Calculated properties

Compound, Space group, Method, Unit cell volume (hexagonal axes) [Å³], Number of formula units Z, Volume per atom [Å³]
Pr2Co15Ga2, R-3m, r²SCAN, 759.2, 3, 13.32